Computed values

Q: What does r2SCAN give for LaCuAl3 (I4mm)?
A: The atomic volume is 20 Å³ per atom.

Task: estimate the r2SCAN+rVV10 result for Pa2ICl8 (C2/m).
Answer: atomic volume 35 Å³ per atom

Task: estimate the optB86b-vdW result for Zr3N2 (R-3c).
Answer: atomic volume 14 Å³ per atom

Q: What does HSE06 give for Mn2AuC (C2/m)?
A: The atomic volume is 13 Å³ per atom.